Computed values

According to DFT (r2SCAN), Hf₂PdPt (space group Amm2, orthorhombic) has a density of states at the Fermi level with spin-orbit coupling of 0.50 per eV per atom.
At the DFT (r2SCAN) level, LaSb₃O₉ (space group Cmcm, orthorhombic) (calculated at 600 K) shows a median free path of the heat carriers of 15 nm, a median phonon group velocity (heat-carrying modes) of 2.8 km s⁻¹ and a median τph (heat carriers) of 4.6 ps.